Simulation summary

Q: What does PET-MAD-S 1.6 (machine-learned potential) give for Ti8MoWRh6 (I4/mmm)?
A: The cell volume is 482.5 Å³ and the number of formula units Z is 2.

Q: What does r²SCAN give for MgNi4Ga3 (R-3m)?
A: The unit-cell volume (hexagonal axes) is 294.2 Å³ and the number of formula units Z is 3.

Q: What does AM05 give for Y2In3AlN6 (Cm)?
A: The conventional cell volume is 302.2 Å³ and the number of formula units Z is 2.

Q: What does GGA-PBEsol give for In2AsSb (P3m1)?
A: The unit-cell volume is 124.4 Å³ and the number of formula units Z is 1.

Q: What does GGA-PBE give for BaSrTiSnO6 (P42/mmc) (remark: doubtful: the cells may differ in a second way, such as a distortion that only some of them made, so their differences needn't come from the stated change)?
A: The unit cell volume is 269.3 Å³ and the number of atoms in the cell is 20.

Task: estimate the GGA-PBEsol result for Au2GeSb (R3m).
Answer: volume of the unit cell (hexagonal axes, Z = 3) 255.0 Å³ and volume per atom 21.25 Å³

Q: What does GGA-PBE give for fluorite-type SrCl2 (Fm-3m)?
A: The cell volume is 348.8 Å³ and the number of formula units Z is 4.

Task: estimate the vdW-DF-cx result for Sm4GaSbS9 (Aea2).
Answer: volume of the conventional unit cell 2663 Å³ and number of formula units Z 8

Task: estimate the r²SCAN result for La2PdGa12 (P4/nbm).
Answer: unit-cell volume 587.1 Å³ and number of formula units Z 2

Q: What does r²SCAN give for BaPd2Si (P63/mmc)?
A: The cell volume V (Z = 2) is 182.3 Å³.

Q: What does PET-OMat-S (machine-learned potential) give for Cd2Hg3Se2Te3 (Cm)?
A: The cell volume is 683.8 Å³ and the number of formula units Z is 2.

Q: What does r²SCAN give for HfO2 (P42/nmc)?
A: The volume of the unit cell is 66.54 Å³ and the number of atoms in the cell is 6.

Q: What does HSE03+SOC give for CuBSSe (I212121)?
A: The volume of the unit cell is 248.6 Å³ and the number of atoms in the cell is 16.

Q: What does PBE+U give for LiFe2OF5 (C2)?
A: The unit cell volume (Z = 2) is 216.2 Å³ and the volume per atom is 12.01 Å³.

Task: estimate the r²SCAN result for Fe4Pd5Ag (P4/mmm).
Answer: volume of the unit cell 142.0 Å³ and number of atoms in the cell 10

Task: estimate the HSE result for CdZn3S4 (Cm).
Answer: conventional cell volume 340.6 Å³ and number of formula units Z 2